Calculated properties

Fr2KYCl6 (francium potassium yttrium chloride) [#225] / r²SCAN / cell volume: 1416 Å³ / number of atoms in the cell: 40